Simulation summary

Compound  Space group  Method  Result
InBi4Se7  P-3m1  GFN1-xTB (tight binding)  unit cell volume (12 atoms) 304.7 Å³
CuZr2N2Se2  P2/m  DFT-PBEsol  unit cell volume 226.4 Å³; number of atoms in the cell 14
CdZnO2  P-4m2  DFT-PBEsol  unit cell volume 55.58 Å³; number of formula units Z 1
MgV2S6  C2/m  DFT-PBEsol  unit cell volume 398.7 Å³; number of atoms in the cell 18
Ti2HfCN2  P3m1  DFT-PBE  unit cell volume 63.66 Å³; number of formula units Z 1
ScAuAg2  I4/mmm  HISS  unit cell volume 145.0 Å³; number of formula units Z 2
AgCu3Pd2O6  Pmna  DFT-r2SCAN  unit cell volume 285.1 Å³; number of atoms in the cell 24
LaFe2Ge2  I4/mmm  PET-OMAD-S (machine-learned potential)  unit cell volume 166.4 Å³; number of atoms in the cell 10
Pb2HgSn2S5  R-3m  PET-OMat-S (machine-learned potential)  unit cell volume (hexagonal axes, Z = 3) 751.2 Å³
Heusler Ni2HfAl  Fm-3m  HSEsol  unit cell volume 216.3 Å³; number of atoms in the cell 16; volume per atom 13.52 Å³
Bi4Si9O24  P-6  DFT-r2SCAN  unit cell volume (Z = 1) 509.1 Å³
Ta2SnS4Te2  P3m1  rev-vdW-DF2  unit cell volume 205.0 Å³; number of formula units Z 1
CaCuP  P63/mmc  DFT-r2SCAN  unit cell volume 110.0 Å³; number of atoms in the cell 6; volume per atom 18.33 Å³
Ta2CrPd9  P4/mmm  DFT-PBEsol  unit cell volume (Z = 1) 177.8 Å³; volume per atom 14.81 Å³
TaNi14Si  P4/mmm  DFT-r2SCAN  unit cell volume 174.4 Å³; number of atoms in the cell 16
Ti6C2N  C2/m  DFT-r2SCAN  unit cell volume 938.2 Å³; number of atoms in the cell 72